Calculated properties

Calculations on Sr2DyCu2GaO7 in Ima2 with r2SCAN+U yield a total magnetic moment without the 4f contribution of 0.00 μB per formula unit.

With r2SCAN+SOC, we obtain for CsOH·3H2O in P21/c a VB spin splitting of 0.00 meV, a coefficient α of the SOC-induced valence-band spin splitting of 0.00 eV Å, a conduction-electron spin splitting of 0.00 meV and a conduction-band spin-splitting constant α of 0.00 eV Å.

Calculations on TaNbSe4 in P-6m2 with r2SCAN+rVV10 yield a VB1–VB2 splitting in the spin channel of the VBM of 0.09 eV.

With r2SCAN+rVV10, we obtain for RaN in C2/m an energy above hull (E_hull) of 27 meV per atom, a crystal binding energy relative to isolated atoms of 3.73 eV/atom, a theoretical density of 7.57 g/cm³ and an E_form (SOC) of -0.502 eV/atom.